Calculations on demartinite (potassium hexafluorosilicate) with r2SCAN yield an averaged K self-IFC of 40 N/m, an averaged Si self-IFC of 643 N/m and an averaged F self-IFC of 175 N/m.